Calculated properties

compound	space group	method	result
InTaI6	No. 12	r2SCAN+rVV10	exfoliation energy normalised by in-plane area 14.3 meV Å⁻²; exfoliation energy 95 meV/atom; single-layer ionization energy (IE) 4.85 eV
SrLaIr	No. 156	r2SCAN+rVV10	exfoliation energy normalised by in-plane area 44.3 meV Å⁻²; exfoliation energy 228 meV/atom; interlayer binding energy for an energetically more favourable stacking 46.1 meV Å⁻²; monolayer density of states at the Fermi level 0.74 per eV per atom; vacuum level difference between the two sides of the monolayer 0.31 eV